Within r2SCAN+rVV10, MgK₂P₂S₆ (P2₁/c) is found to have an E_hull of 0.0 meV atom⁻¹, an atomisation energy per atom of 3.69 eV per atom and a D_calc of 2.22 g/cc.
Within r²SCAN, the neutral point defect Vac_Y in SnZnY (P6₃/mmc) (2b position, fractional coordinates (0, 0, 0.25), yttrium-rich conditions) is found to have a formation enthalpy of 2.81 eV.